DFT results

Formula, Space group, Case, Functional, Result
SrCaMgBi2, Cmc21, at 300 K, r2SCAN+rVV10, median vg of heat-carrying phonons along the κ_max direction 1.6 km s⁻¹; κ-weighted median phonon lifetime for transport along the most conductive direction 16 ps
triclinic VCuO₃F, "P-1, #2", evaluated at temperature T = 300 K, r²SCAN, median vg of heat-carrying phonons along the κ_max direction 2.8 km s⁻¹; κ-weighted median phonon lifetime for transport along the most conductive direction 5.2 ps
orthorhombic Li₂C₂, "Immm, #71", evaluated at temperature T = 300 K, r²SCAN, median speed of heat-carrying phonons 5.0 km s⁻¹
orthorhombic BaSO₄, "Pnma, #62", evaluated at temperature T = 300 K, r²SCAN, median speed of heat-carrying phonons 2.0 km s⁻¹
rhombohedral AlGeTe, "R-3m, #166", evaluated at temperature T = 300 K, r2SCAN+rVV10, median group velocity of heat-carrying phonons along the direction of lowest thermal conductivity 0.93 km s⁻¹; median τ of heat-carrying phonons along the direction of lowest κ 94 ps
Zn2(BO3)(OH), P21, at 300 K, r²SCAN, median group velocity of heat-carrying phonons along the direction of lowest thermal conductivity 1.3 km s⁻¹
NbSe3, P21/m, at 600 K, r2SCAN+rVV10, median group velocity of heat-carrying phonons along the direction of lowest thermal conductivity 1.2 km s⁻¹; median τ of heat-carrying phonons along the direction of lowest κ 31 ps
monoclinic AuMnO₃, "P2₁/m, #11", evaluated at temperature T = 600 K, r2SCAN+U, median group velocity of heat-carrying phonons along the direction of lowest thermal conductivity 1.8 km s⁻¹; median τ of heat-carrying phonons along the direction of lowest κ 20 ps
monoclinic CrMnF₅, "C2/c, #15", evaluated at temperature T = 300 K, r2SCAN+U, median vg of heat-carrying phonons along the κ_max direction 2.9 km s⁻¹; κ-weighted median phonon lifetime for transport along the most conductive direction 0.62 ps
orthorhombic V₂Cu₂O₇, "Fdd2, #43", evaluated at temperature T = 300 K, r²SCAN, median speed of heat-carrying phonons 1.8 km s⁻¹
tetragonal Al₂BiSe₄, "P4/nnc, #126", evaluated at temperature T = 300 K, r2SCAN+rVV10, median vg of heat-carrying phonons along the κ_max direction 1.8 km s⁻¹; κ-weighted median phonon lifetime for transport along the most conductive direction 26 ps
tetragonal AcYO₂Se, "P4mm, #99", evaluated at temperature T = 600 K, r²SCAN, median vg of heat-carrying phonons along the κ_max direction 2.1 km s⁻¹; κ-weighted median phonon lifetime for transport along the most conductive direction 15 ps